DFT results

Within SCAN, intermetallic Ir3Fe3Pd (Cmcm, no. 63) is found to have a net magnetic moment of 0.00 μB/formula unit.
Within DFT-PBE, intermetallic Co3Ir (Pm-3m, no. 221) is found to have a magnetic moment of 4.78 μB per formula unit.
Within DFT-r2SCAN, intermetallic YbCuBi (P63mc, no. 186) is found to have a total spin moment of 0.00 μB per formula unit.
Within HSE06+D3, Ag2SiTe2Se (Cmc21, no. 36) is found to have a net moment per formula unit of 0.00 μB.
Within r²SCAN+rVV10, La4MnSe7 (Cm) is found to have a magnetic moment per formula unit of 0.00 μB.
Within HSEsol, Cs4IrS3O (P1, no. 1) (remark: not the ground state) is found to have a total spin moment of 3.00 μB/formula unit.
Within DFT (LDA), WTi3O8 (tungsten titanium oxide) (Immm, no. 71) is found to have a magnetic moment of 0.00 μB per formula unit.
Within r²SCAN+rVV10, Nb3Ge (P42/n) is found to have a magnetic moment of 0.00 μB/formula unit.
Mn2GeO6 (P21/c) was studied in DFT-r2SCAN, where its total spin moment equals 0.00 μB per formula unit.
Within r²SCAN+U, CoSO4 (cobalt sulfate) (Cmcm, no. 63) is found to have a net magnetic moment of 0.00 μB per formula unit.
intermetallic FePt8 (I4/mmm, no. 139) was studied in SOGGA, where its total spin moment equals 4.91 μB/formula unit.
Within AM05+U, Ca3FeRuO8 (calcium iron ruthenium oxide) (R3m, no. 160) (remark: another spin order may be lower) is found to have a magnetic moment of 6.08 μB per formula unit.
CrTa2S6 (chromium tantalum sulfide) (C2/m, no. 12) was studied in r²SCAN+rVV10 (remark: the magnetic order is undecided), where its net magnetic moment per formula unit equals 2.53 μB.
Within MS-B86bl, intermetallic HfMn2Al5 (I4/mmm, no. 139) is found to have a total spin moment per formula unit of 0.00 μB.
Ta2VN3 (P-62m) was studied in DFT-r2SCAN, where its total spin moment equals 0.00 μB per formula unit.
Within r²SCAN+rVV10, CdSn4Te5 (cadmium tin telluride) (I4/m, no. 87) is found to have a net moment of 0.00 μB/formula unit.